First-principles data

| formula | symmetry | functional | 400–700 nm absorption cross section per volume of a sphere in water in the small-particle limit [μm²/μm³] | 700–1350 nm absorption cross section per volume of a sphere in water in the small-particle limit [μm²/μm³] |
|---|---|---|---|---|
| Pt₉Zr₂Ge | P4/mmm | r²SCAN | 7.8 | 2.1 |
| Ni5P2 | Ibam | r²SCAN | 20 | 4.8 |
| SrRh2GaGe | P4/nmm | r²SCAN | 21 | 5.2 |
| GaIn₄Mg₄ | I4/mmm | r²SCAN | 4.2 | 1.6 |